At the r2SCAN+U level, LiFeTiO4 (space group Imma) shows a total magnetic moment of 0.00 μB per formula unit.
According to r2SCAN+rVV10, (H3O)Li2(HF)2(HF2)F2 (space group P21/c) has a net moment per formula unit of 0.00 μB.